DFT results

Ra2MgWO6 [Fm-3m]
functional: HSE06 hybrid DFT
theoretical minimum vertical gap between the valence and conduction bands: 4.39 eV
bandgap calculated with spin–orbit coupling (SOC): 4.29 eV
theoretical minimum vertical band gap in the presence of SOC: 4.37 eV

LiZn2Ga(001) surface [Pmmn]
functional: RPBE
remark: relaxed again to a volume 10% larger than its try's
DFT (RPBE) adsorption energy for C*: 3.94 eV

Ba2ZnGeO [P21/m], absolute temperature 300 K
functional: r2SCAN+rVV10
lattice thermal conductivity: 1.5 W/m-K
isotope-pure lattice thermal conductivity (LTC): 1.5 W/m-K
lattice contribution to the thermal conductivity with 100 nm grains: 1.1 W/m-K
lattice contribution to the thermal diffusivity: 0.98 mm²/s
CV per unit volume: 1.53 MJ/(m³ K)
mode-heat-capacity-weighted average anharmonic linewidth as a percentage of frequency: 4.4

YMg5Ag6 [P2/m]
functional: r2SCAN meta-GGA
Bader volume averaged over Y sites: 15.9 Å3
Bader volume averaged over Mg sites: 6.6 Å3
Bader volume averaged over Ag sites: 30.3 Å3

Tl8NpS6 [R-3]
functional: HSE06 hybrid DFT
theoretical minimum vertical gap between the valence and conduction bands: 1.80 eV

DyNi2P2 [I4/mmm]
functional: rev-vdW-DF2+U+SOC
theoretical band gap: 0.0 eV

TlDyTe2 [R-3m]
functional: r2SCAN+rVV10
remark: without LO-TO splitting
ω_max(Γ): 142 cm-1

Cs3W2OCl10 [I4/mmm]
functional: r2SCAN+U+rVV10
ΔE_hull: 19 meV/atom
mass density: 3.94 g/cm³